Calculated properties

Formula & Symmetry & Functional & ħω_p [eV] & Fermi velocity v_F (rms) [×10⁵ m/s] & Resistivity–mean free path product (ρλ) [×10⁻¹⁶ Ω m²] & Lowest free-carrier plasma energy [eV] & Largest intraband plasma frequency [eV] & Resistivity–mean free path product along the best axis [×10⁻¹⁶ Ω m²] \\
\hline
PdSbTe4 & P2/m, monoclinic & r²SCAN+rVV10 & 5.07 & 7.70 & 15.4 & 4.67 & 5.67 & 12.4 \\
ScMgZrAg & P4mm, tetragonal & r²SCAN & 3.79 & 3.80 & 14.8 & 3.01 & 4.13 & 12.4 \\
V4CoGaC2 & P-6m2, hexagonal & r²SCAN & 1.53 & 1.52 & 34.9 & 1.10 & 1.71 & 28.5 \\
CrMn3 & P-4m2 & r²SCAN & 2.71 & 2.87 & 20.5 & 2.64 & 2.83 & 19.8 \\